Simulation summary

Formula & Symmetry & Functional & Result \\
\hline
Ba3In2Se6 & C2/c & r2SCAN+rVV10 & modulus of elasticity in shear 16.2 GPa; modulus of elasticity in tension 41.5 GPa; Poisson's ratio 0.28; ρ 5.31 g cm⁻³; bulk modulus under hydrostatic loading 30.9 GPa; universal elastic anisotropy index 0.62 \\
Sb$_{10}$Se$_{3}$ & R$\bar{3}$m & r2SCAN+D4 & modulus of elasticity in shear 23 GPa; modulus of elasticity in tension 57 GPa \\
Mg$_{4}$ZnO$_{5}$ & C2/c & r2SCAN+rVV10 & modulus of elasticity in shear 123 GPa; modulus of elasticity in tension 299 GPa \\
Ba$_{2}$Mn$_{2}$As$_{2}$O & C2/m & r2SCAN & modulus of elasticity in shear 33.5 GPa; modulus of elasticity in tension 83.3 GPa; Poisson's ratio 0.24; ρ 5.65 g cm⁻³; bulk modulus under hydrostatic loading 53.7 GPa; universal elastic anisotropy index 0.46 \\
Zn(NO$_{3}$)$_{2}$ & Pa$\bar{3}$ & r2SCAN & modulus of elasticity in shear 13.5 GPa; modulus of elasticity in tension 37.2 GPa; Poisson's ratio 0.38; ρ 3.00 g cm⁻³; bulk modulus under hydrostatic loading 49.6 GPa; universal elastic anisotropy index 2.3 \\
CaMnGe$_{2}$O$_{7}$ & C2 & r2SCAN+U & modulus of elasticity in shear 61.9 GPa; modulus of elasticity in tension 160 GPa; Poisson's ratio 0.29; ρ 4.51 g cm⁻³; bulk modulus under hydrostatic loading 119 GPa; universal elastic anisotropy index 0.94 \\
SrPt$_{2}$O$_{6}$ & P$\bar{3}$1m & r2SCAN & modulus of elasticity in shear 39.1 GPa; modulus of elasticity in tension 104 GPa; Poisson's ratio 0.33; ρ 7.49 g cm⁻³; bulk modulus under hydrostatic loading 90.8 GPa; universal elastic anisotropy index 0.85 \\
Sc$_{3}$Cu$_{2}$Ag$_{3}$ & P$\bar{6}$2m & r2SCAN & modulus of elasticity in shear 36.5 GPa; modulus of elasticity in tension 96.7 GPa; Poisson's ratio 0.32; ρ 6.76 g cm⁻³; bulk modulus under hydrostatic loading 90.0 GPa; universal elastic anisotropy index 0.25 \\
Hf$_{2}$TaNbC$_{4}$ & P2/m & r2SCAN & modulus of elasticity in shear 214 GPa; modulus of elasticity in tension 514 GPa; Poisson's ratio 0.20; ρ 12 g cm⁻³; bulk modulus under hydrostatic loading 287 GPa; universal elastic anisotropy index 0.08 \\
Mg$_{2}$AgGa & P4/mmm & r2SCAN & modulus of elasticity in shear 21.7 GPa; modulus of elasticity in tension 58.2 GPa; Poisson's ratio 0.34; ρ 5.14 g cm⁻³; bulk modulus under hydrostatic loading 62.1 GPa; universal elastic anisotropy index 5.0 \\
Sb$_{2}$TeSe$_{2}$ & R$\bar{3}$m & r2SCAN+rVV10 & modulus of elasticity in shear 21 GPa; modulus of elasticity in tension 53 GPa \\
Ti$_{2}$WPd & Fm$\bar{3}$m & r2SCAN & modulus of elasticity in shear 83 GPa; modulus of elasticity in tension 217 GPa \\
InGa3N4 & I-42m & r2SCAN+rVV10 & modulus of elasticity in shear 93 GPa; modulus of elasticity in tension 238 GPa \\
Rb$_{3}$Ba$_{2}$NpO$_{6}$ & C2/m & r2SCAN & modulus of elasticity in shear 27.7 GPa; modulus of elasticity in tension 71.6 GPa; Poisson's ratio 0.29; ρ 5.88 g cm⁻³; bulk modulus under hydrostatic loading 55.3 GPa; universal elastic anisotropy index 0.69 \\
CaIrSi$_{3}$ & I4mm & r2SCAN & modulus of elasticity in shear 47.3 GPa; modulus of elasticity in tension 125 GPa; Poisson's ratio 0.32; ρ 6.08 g cm⁻³; bulk modulus under hydrostatic loading 117 GPa; universal elastic anisotropy index 0.26 \\
Zr$_{2}$V$_{3}$Ir & P6$_{3}$/mmc & r2SCAN & modulus of elasticity in shear 64.6 GPa; modulus of elasticity in tension 174 GPa; Poisson's ratio 0.34; ρ 8.85 g cm⁻³; bulk modulus under hydrostatic loading 185 GPa; universal elastic anisotropy index 0.12 \\
ZrMoP & P-62m & r2SCAN & modulus of elasticity in shear 121 GPa; modulus of elasticity in tension 303 GPa; Poisson's ratio 0.25; ρ 7.57 g cm⁻³; bulk modulus under hydrostatic loading 206 GPa; universal elastic anisotropy index 0.07 \\
Ba$_{2}$Pd$_{5}$P & I4mm & r2SCAN & modulus of elasticity in shear 25.8 GPa; modulus of elasticity in tension 70.3 GPa; Poisson's ratio 0.36; ρ 7.73 g cm⁻³; bulk modulus under hydrostatic loading 84.0 GPa; universal elastic anisotropy index 0.15 \\
PrOs4P12 & Im-3 & r2SCAN & modulus of elasticity in shear 121 GPa; modulus of elasticity in tension 299 GPa \\
Fe6AlB2 & Immm & r2SCAN & modulus of elasticity in shear 89.2 GPa; modulus of elasticity in tension 230 GPa; Poisson's ratio 0.29; ρ 6.85 g cm⁻³; bulk modulus under hydrostatic loading 180 GPa; universal elastic anisotropy index 0.87 \\
CaNi$_{2}$F$_{6}$ & P$\bar{3}$1m & r2SCAN+U & modulus of elasticity in shear 34.5 GPa; modulus of elasticity in tension 91.5 GPa; Poisson's ratio 0.33; ρ 3.95 g cm⁻³; bulk modulus under hydrostatic loading 85.6 GPa; universal elastic anisotropy index 0.83 \\
HfRu$_{2}$IrB & P4/mmm & r2SCAN & modulus of elasticity in shear 170 GPa; modulus of elasticity in tension 423 GPa; Poisson's ratio 0.24; ρ 14.1 g cm⁻³; bulk modulus under hydrostatic loading 272 GPa; universal elastic anisotropy index 0.23 \\
zinc-blende BeS & F-43m & r2SCAN & modulus of elasticity in shear 70 GPa; modulus of elasticity in tension 169 GPa \\
AgScSnSeS2 & Cmcm & r2SCAN & modulus of elasticity in shear 22.4 GPa; modulus of elasticity in tension 57.3 GPa; Poisson's ratio 0.28; ρ 4.93 g cm⁻³; bulk modulus under hydrostatic loading 36.1 GPa; universal elastic anisotropy index 2.1 \\
Ba$_{2}$AlSbTe$_{5}$ & Cmc2$_{1}$ & r2SCAN+rVV10 & modulus of elasticity in shear 14.0 GPa; modulus of elasticity in tension 36.8 GPa; Poisson's ratio 0.32; ρ 5.52 g cm⁻³; bulk modulus under hydrostatic loading 33.3 GPa; universal elastic anisotropy index 3.2 \\
Pb3Zr2TiO9 & P3m1 & r2SCAN & modulus of elasticity in shear 36.1 GPa; modulus of elasticity in tension 99.0 GPa; Poisson's ratio 0.37; ρ 7.92 g cm⁻³; bulk modulus under hydrostatic loading 128 GPa; universal elastic anisotropy index 3.9 \\
MgSb$_{2}$(PO$_{4}$)$_{2}$(OH)$_{2}$ & P1 & r2SCAN & modulus of elasticity in shear 17 GPa; modulus of elasticity in tension 43 GPa \\
La$_{3}$SiO$_{2}$N$_{3}$ & Fmm2 & r2SCAN & modulus of elasticity in shear 73.6 GPa; modulus of elasticity in tension 189 GPa; Poisson's ratio 0.28; ρ 6.68 g cm⁻³; bulk modulus under hydrostatic loading 142 GPa; universal elastic anisotropy index 0.13 \\
GaAlV$_{2}$O$_{6}$ & R3 & r2SCAN+U & modulus of elasticity in shear 80.2 GPa; modulus of elasticity in tension 215 GPa; Poisson's ratio 0.34; ρ 5.06 g cm⁻³; bulk modulus under hydrostatic loading 228 GPa; universal elastic anisotropy index 0.55 \\
MnNi$_{4}$Sb & C2/m & r2SCAN & modulus of elasticity in shear 67.3 GPa; modulus of elasticity in tension 178 GPa; Poisson's ratio 0.32; ρ 9.14 g cm⁻³; bulk modulus under hydrostatic loading 167 GPa; universal elastic anisotropy index 0.67 \\
Na$_{3}$SbTe$_{3}$ & P2$_{1}$3 & r2SCAN+rVV10 & modulus of elasticity in shear 10 GPa; modulus of elasticity in tension 25 GPa \\
MgAg$_{2}$Al & P4/mmm & r2SCAN & modulus of elasticity in shear 36.7 GPa; modulus of elasticity in tension 96.6 GPa; Poisson's ratio 0.32; ρ 6.53 g cm⁻³; bulk modulus under hydrostatic loading 87.7 GPa; universal elastic anisotropy index 3.4 \\